{"formula": "Mg3V4(PO4)6", "sg": "P-1", "xc": "r²SCAN+DMFT at 600 K", "magnetic-ion contribution to the states at the poorer edge of the DMFT gap (0 if there is no gap or a wide band sets it) [%]": 89}
{"formula": "Cr5Ge3", "sg": "I4/mcm", "xc": "r²SCAN", "coefficient of thermal expansion (CTE) in the a direction at room temperature [ppm/°C]": 16.8, "linear thermal expansion coefficient αb at room temperature [ppm/°C]": 16.8, "coefficient of thermal expansion (CTE) in the c direction at room temperature [ppm/°C]": 21.0}
{"formula": "Cu6SnO8", "sg": "Fm-3m", "case": "at 3 GPa", "xc": "r²SCAN", "a [Å]": 9.093, "D_calc [g/cm^3]": 5.547, "nearest-neighbor distance averaged over all atoms [Å]": 1.923, "shortest bond length from Sn to its first coordination sphere [Å]": 2.208, "d_max from Sn to its first coordination shell [Å]": 2.208, "volume strain εV [%]": -1.865}
{"formula": "BaCu6Ge2S8", "sg": "Pbcm", "case": "substitutional aluminum impurity at the germanium site, 4d (0.46, 0.96, 0.25), growth limit minimizing the defect's ΔHf", "xc": "r²SCAN with HSE06 band edges", "ΔEf(q = 0) with the Fermi energy at the VBM [eV]": 0.77, "ΔEf(q = -1) with the Fermi energy at the VBM [eV]": 0.86}
{"formula": "Rb2NaReO4", "sg": "I-4", "xc": "r²SCAN", "NN Re–O separation [Å]": 1.82, "NN Na–O separation [Å]": 2.33, "NN Rb–O separation [Å]": 2.82}
{"formula": "Mg16Sb8N23F", "sg": "P1", "case": "start: r²SCAN", "xc": "GW (G₀W₀@r²SCAN)", "computed energy band gap [eV]": 2.89}
{"formula": "Ba2ThTcO6", "sg": "Fm-3m", "xc": "r²SCAN", "energy above the convex hull [meV atom⁻¹]": 55, "crystal binding energy relative to isolated atoms [eV per atom]": 6.34, "D_calc [g/cm^3]": 7.35, "E_form (SOC) [eV per atom]": -3.006}
{"formula": "r-boron monosulfide", "sg": "R-3m", "xc": "r²SCAN+rVV10", "principal EFG component Vzz at the B site [×10²¹ V/m²]": -1.93, "EFG asymmetry parameter η at the B site": 0.00, "B quadrupolar coupling magnitude [MHz]": 1.89, "highest zero-field quadrupole resonance frequency of the B nuclei [MHz]": 0.947, "principal EFG component Vzz at the S site [×10²¹ V/m²]": -11.6, "EFG asymmetry parameter η at the S site": 0.00}
{"formula": "Na2CaPuF8", "sg": "I-4m2", "xc": "r²SCAN+U", "Pu 6d orbital occupancy per atom": 1.1, "band center ε_6d − E_VBM of occupied Pu states [eV]": -3.69, "Pu 5f orbital occupancy per atom": 4.6, "band center ε_5f − E_VBM of occupied Pu states [eV]": -1.09, "F 2p orbital occupancy per atom": 5.6, "band center ε_2p − E_VBM of occupied F states [eV]": -2.62}
{"formula": "ordered AlAs0.5Sb0.5", "sg": "P-4m2", "case": "-2.4% isotropic strain within the (001) plane", "xc": "PBEsol", "lowest Γ-point phonon frequency excluding acoustic modes (imaginary reported as negative) [cm⁻¹]": 69.36, "average κL at room temperature [W m-1 K-1]": 35.15, "κph(300 K) perpendicular to the c axis [W m-1 K-1]": 35.49, "c-axis lattice thermal conductivity at room temperature [W m-1 K-1]": 34.46, "κl,avg (300 K, no isotope scattering) [W m-1 K-1]": 35.70}
{"formula": "BiInTe", "sg": "Pbam", "case": "start: r²SCAN, carriers: electrons", "xc": "G₀W₀@r²SCAN, with spin-orbit coupling where it matters, averaged at 300 K, over all directions", "average electron effective mass (G0W0) [m₀]": 0.098}
{"formula": "Eu4CmO(BO3)3", "sg": "Cm", "xc": "r²SCAN", "Cm magnetic moment [Bohr magnetons]": -6.33}